First-principles data

Crystal & Symmetry & Case & Functional & Remark & Magnetic moment [μB/atom] \\
\hline
Sc$_{6}$MnPd$_{5}$ & Immm & - & r2SCAN meta-GGA & - & 0.00 \\
NH$_{4}$In$_{4}$Br$_{5}$ & Cmm2 & - & r²SCAN+rVV10 & - & 0.00 \\
SrCu$_{2}$GeSe$_{4}$ & Ama2 & - & r²SCAN+rVV10 & - & 0.00 \\
rhombohedral Cd₂HfNbO₆ & R3, No. 146 & - & HSE06 hybrid DFT & - & 0.00 \\
Li$_{2}$MnTi$_{3}$O$_{8}$ & P31c & - & r²SCAN+U & the magnetic order is undecided & 0.36 \\
EuOBr & P4/nmm & +0.8% uniaxial strain along [001] & HSE06+D3(BJ) & - & 2.00 \\
Ti3FeIr2Ga2Al & Amm2 & - & r2SCAN meta-GGA & - & 0.21 \\
Cu$_{3}$Co$_{4}$Ni$_{5}$ & Pmm2 & external pressure of 15 GPa & r2SCAN meta-GGA & - & 0.86 \\
Ba2MnSi2O7Cl & P4bm & - & HSE06 hybrid DFT & - & 0.00 \\
KCu2VCl8 & P-1 & - & r²SCAN+rVV10 & - & 0.00 \\
TaMnNi$_{5}$Rh & Pmmm & uniaxially strained by +0.8% along [010] & r2SCAN meta-GGA & - & 0.68 \\
La2Ni8P & Amm2 & - & r2SCAN meta-GGA & - & 0.00 \\